Computed values

barium tantalum fluoride BaTaF₇ (space group P2₁/m) by DFT-r2SCAN → gap slope with pressure 1.5 meV/GPa, theoretical gap slope with log volume -0.07 eV, hydrostatic bulk modulus 43.8 GPa
GaCr(BO₃)₂ (space group R3̄) by r2SCAN+U → bulk modulus 215 GPa